Within r2SCAN with HSE06 band edges, Sn vacancy in BeSnAsP (I212121) (in the growth that favours it most) is found to have a formation energy with the Fermi level at midgap of 1.96 eV.
single-layer WSSe (S side down)/titanium disulfide was studied in r2SCAN+rVV10, where its unrelaxed W_sep equals 0.282 J/m2, its interfacial spacing equals 3.29 Å, its contact work function equals 5.98 eV and its vacuum level (VL) shift due to the added sheet equals -0.939 eV.
Within r²SCAN, a random solid solution of (GdxY1−x)2WO6 (x = 0.125) (P212121) is found to have a formation energy from the elements of -3.30 eV atom⁻¹.
Within r²SCAN, Cd2Ge2As3P (C2) is found to have a calculated electronic band gap of 0.38 eV.
rubidium platinum arsenide (Rb5PtAs2) (P63/mmc) was studied in r2SCAN+rVV10, where its d ln μ/d ln V of the magnetic moment μ equals 0.30 and its bulk modulus equals 18.4 GPa.
Within MACE-MPA-0 (machine-learned potential), intermetallic MoRu2Co (Cmcm) is found to have a formation energy from the elements of -0.01 eV atom⁻¹.
Experiment gives FeMoO4 (C2/m) a density of 4.368 g/cm³ (β (MnMoO4 type, monoclinic), X-ray density). Within r2SCAN+U, β-iron(II) molybdate is found to have a theoretical density of 4.33 g/cm^3.
Zinc diffusing interstitially in rhombohedral yttrium oxyfluoride (charge state +2) was studied in HSE, where its Em in the (0 0 1) plane equals 2.59 eV.
Rb2PoI6 (I4/m) was studied in r2SCAN0+SOC, where its cell volume per atom equals 45.8 Å3/atom.
o-silicon diphosphide (Pbam) was studied in r2SCAN+rVV10, where its distance to the convex hull equals 23 meV per atom, its cohesive energy per atom equals 4.12 eV atom⁻¹ and its theoretical density equals 2.41 g/cm^3.
AgPd(BF4)2 (C2/m) was studied in HSE, where its calculated electronic band gap equals 3.37 eV.
Within r2SCAN+rVV10, scandium titanium hydride (ScTiH4) (R-3m) is found to have a net magnetization of 0.00 μB per atom.